First-principles data

r2SCAN meta-GGA predicts that Fe51Ni34B15 glass (remark: a learned potential made the glass) has a density ρ of 7.84 g/cm3.

r2SCAN meta-GGA predicts that TaZr2CN2 in Imm2 has a density ρ of 9.450 g/cm3, an average nearest-neighbor distance of 2.241 Å, an a of 3.221 Å, a b-axis lattice constant of 4.547 Å, a c-axis lattice parameter of 9.681 Å and an average distance from the Ta site to its 6 nearest neighbors of 2.253 Å.

r2SCAN meta-GGA gives ScHf3N5 in Cm a density ρ of 9.38 g/cm3 and a cohesive energy per atom of 7.17 eV/atom.

DFT (PBEsol) predicts that YTi3O6 in R3 has a density ρ of 4.940 g/cm3, an average nearest-neighbor distance of 2.007 Å, an a of 5.228 Å, a c-axis lattice parameter of 14.00 Å, an average bond length from Ti to its 6 closest atoms of 2.040 Å and an average bond length from Y to its 6 closest atoms of 2.254 Å.

DFT (PBEsol) gives Mo2Au2CO2 in R-3m a density ρ of 11.56 g/cm3, a decomposition energy (negative if stable) of 47 meV atom⁻¹ and a density of states at the Fermi level of 0.17 per eV per atom.

r2SCAN meta-GGA gives perovskite CaCoH3 a density ρ of 3.87 g/cm3, a decomposition energy (negative if stable) of 5 meV atom⁻¹ and a cohesive energy per atom of 3.28 eV/atom.

r2SCAN meta-GGA predicts that Mo4N3 in I4/mmm has a density ρ of 9.14 g/cm3, a decomposition energy (negative if stable) of 219 meV atom⁻¹ and a density of states at the Fermi level of 0.65 per eV per atom.

r2SCAN meta-GGA predicts that RaScO3 in Pm-3m has a density ρ of 7.02 g/cm3, a decomposition energy (negative if stable) of 92 meV atom⁻¹, a cohesive energy per atom of 5.78 eV/atom and a density of states at the Fermi level of 0.69 per eV per atom.

r2SCAN meta-GGA predicts that Cr3Mn3In2 in P4/mmm has a density ρ of 6.99 g/cm3, a decomposition energy (negative if stable) of 74 meV atom⁻¹, a cohesive energy per atom of 3.07 eV/atom and a density of states at the Fermi level of 0.43 per eV per atom.

r2SCAN+rVV10 gives 60HfO2–28ZrO2–12TiO2 glass (mol%) (remark: a learned potential made the glass) a density ρ of 7.75 g/cm3.

r2SCAN meta-GGA predicts that Ca2PtSi2 in C2/m has a density ρ of 5.32 g/cm3, a decomposition energy (negative if stable) of 33 meV atom⁻¹, a cohesive energy per atom of 4.69 eV/atom and a density of states at the Fermi level of 0.34 per eV per atom.

r2SCAN meta-GGA gives Ti2FeB6 in P6/mmm a density ρ of 4.89 g/cm3, a decomposition energy (negative if stable) of 59 meV atom⁻¹, a cohesive energy per atom of 6.43 eV/atom and a density of states at the Fermi level of 0.25 per eV per atom.